Formula & Symmetry & Functional & Cell volume V [Å³] & Number of formula units Z \\
\hline
U2PN2 & I4/mmm & PBEsol & 149.6 & 2 \\